Calculated properties

Formula	Space group	Theory	Average energy of a set of vacancies [eV]
GaNb3Si5	P3121	DFT (r2SCAN)	2.88